Simulation summary

With r2SCAN meta-GGA, we obtain for tetragonal Sn3InPd4La2 (space group P-4m2) a dNN(Pd–Sn) of 2.60 Å, a dNN(Pd–In) of 2.70 Å and a dNN(La–Pd) of 3.47 Å.
With PBEsol+DMFT, we obtain for tetragonal PdLa2Mg2 (space group I4/mmm) a maximum long-time d-shell magnetic moment in the paramagnetic phase of 0.018 μB, a largest instantaneous d-shell moment m_inst of 0.759 μB and a quasiparticle mass enhancement factor m*/mb of 1.003.
Calculations on cubic CoMn (space group Pm-3m) with r2SCAN meta-GGA yield a Drude plasma frequency of 5.43 eV, a root-mean-square Fermi velocity of 4.18 ×10⁵ m/s, a ρ0 × λ of 7.63 ×10⁻¹⁶ Ω m² and a transport spin polarization Pt of 85 %.
With r2SCAN meta-GGA, we obtain for tetragonal Ir3NiZr2Si4 (space group P-4m2) a Zr 4d electron count per atom (filled states) of 3.0, a zirconium 4d band centre (filled states only, Fermi level at zero) of -2.56 eV, a Ni 3d electron count per atom (filled states) of 8.8, a nickel 3d band centre (filled states only, Fermi level at zero) of -2.59 eV, an Ir 5d electron count per atom (filled states) of 8.1 and an iridium 5d band centre (filled states only, Fermi level at zero) of -3.75 eV.
Calculations on orthorhombic AlBiAg2S4 (space group Pmn2_1) with r2SCAN meta-GGA yield an elastic stiffness constant C11 of 111 GPa, an elastic stiffness constant C12 of 48.3 GPa, an elastic stiffness constant C13 of 50.8 GPa, an elastic stiffness constant C22 of 51.9 GPa, an elastic stiffness constant C23 of 25.1 GPa and an elastic stiffness constant C33 of 69.3 GPa.
When AgAlSe2 (chalcopyrite, I-42d) is measured, the band gap is 2.55 eV. With evGW@r²SCAN, we obtain for tetragonal AgAlSe2 (silver aluminium diselenide) (space group P4_2/m) a calculated band gap of 4.43 eV.
With HSE06 hybrid DFT, we obtain for LiCr3O8 (space group C2/m) a calculated minimum direct energy gap of 3.22 eV.
With strained cells' stresses (r²SCAN), we obtain for orthorhombic Zn3CdS4 (space group Pmn2_1) a longitudinal elastic stiffness given to AMSET of 112 GPa.
With MS1, we obtain for Ca2MgNSb (space group P4/mmm) a formation energy of -0.94 eV atom⁻¹.
Calculations on orthorhombic Ru4Ti3Sc (space group Pmmm) with r2SCAN meta-GGA (remark: metallic, and in good metals electrons carry most of the heat) yield a K/μ of 2.00, a longitudinal speed of sound of 6.47 km s⁻¹, a speed of sound (transverse waves) of 3.55 km s⁻¹, an average sound velocity of 3.95 km s⁻¹, a Debye temperature of 479 K and a minimum lattice contribution to the thermal conductivity of 1.2 W/m-K.
With r²SCAN with HSE06 band edges, we obtain for a titanium-on-strontium antisite (Ti_Sr) in tetragonal TiSrN2 (space group P4/nmm) (in the growth that favours it most) (remark: further charges may be stable) a formation energy at the VBM for charge state +1 of 1.18 eV.
Calculations on orthorhombic InCaK2Sb2 (space group Ibam) with r²SCAN+rVV10 yield a principal EFG component Vzz at the K site of -0.72 ×10²¹ V/m², an EFG asymmetry parameter η at the K site of 0.78, a magnitude of CQ(K) of 1.05 MHz, a highest pure quadrupole resonance frequency of potassium of 0.576 MHz, a principal EFG component Vzz at the Ca site of -0.90 ×10²¹ V/m² and an EFG asymmetry parameter η at the Ca site of 0.40.